Q: What does PET-OMat-S (machine-learned potential) give for BaEu4Mg (P4/mmm)?
A: The conventional cell volume (Z = 1) is 259.8 Å³.

Q: What does r2SCAN+U give for IrVO5 (Pnma)?
A: The volume of the conventional unit cell is 375.5 Å³ and the number of formula units Z is 4.

Q: What does r2SCAN+U give for Sr2FeAl3O8 (P21)?
A: The unit cell volume is 393.4 Å³ and the number of formula units Z is 2.

Q: What does optB86b-vdW give for TaIrAuNi (I-4m2)?
A: The conventional cell volume is 118.3 Å³, the number of formula units Z is 2 and the volume per atom is 14.78 Å³.

Task: estimate the r2SCAN+U result for UMoO5 (Pcca).
Answer: cell volume V 390.9 Å³, number of atoms in the cell 28 and volume per atom 13.96 Å³

Task: estimate the r2SCAN+rVV10 result for GdMgAu2 (Fm-3m).
Answer: unit cell volume 330.2 Å³ and number of atoms in the cell 16

Task: estimate the r²SCAN result for HfTiSnC (P63mc).
Answer: unit cell volume 129.1 Å³, number of atoms in the cell 8 and volume per atom 16.14 Å³

Task: estimate the r²SCAN result for ScTaRu2 (Pmma).
Answer: conventional cell volume (Z = 2) 128.1 Å³ and volume per atom 16.01 Å³

Q: What does r²SCAN give for cubic SrWO3?
A: The volume of the unit cell (5 atoms) is 63.53 Å³.

Q: What does HSE06 give for Nb2CN (P3m1)?
A: The conventional cell volume is 53.47 Å³ and the number of formula units Z is 1.

Task: estimate the PBEsol result for In6AlAs4Sb3 (R3m).
Answer: volume of the conventional unit cell (hexagonal axes, Z = 3) 1287 Å³

Q: What does r²SCAN give for MgZrNi4 (F-43m)?
A: The unit cell volume (24 atoms) is 314.9 Å³ and the volume per atom is 13.12 Å³.

Task: estimate the MS-PBEl result for Ba2CdWO6 (I4/m).
Answer: unit cell volume 300.4 Å³, number of atoms in the cell 20 and volume per atom 15.02 Å³

Q: What does MS0 give for CuAlSeTe (Cc)?
A: The cell volume is 386.0 Å³, the number of formula units Z is 4 and the volume per atom is 24.12 Å³.

Q: What does PBE give for Sn3GeSi2N8 (Pm)?
A: The cell volume (14 atoms) is 193.6 Å³ and the volume per atom is 13.83 Å³.

Task: estimate the PBEsol result for Ca3Bi2 (P-3m1).
Answer: conventional cell volume (5 atoms) 168.9 Å³